Simulation summary

monoclinic ZrCs₂BrCl₅ [#8] was studied in HSE06 (remark: doubtful: it includes the strain energy of another functional's geometry), where its excess enthalpy over a mechanical mixture of P3̄m1 Cs₂ZrCl₆ and P3̄m1 Cs₂ZrBr₆ equals 1.944 meV per atom.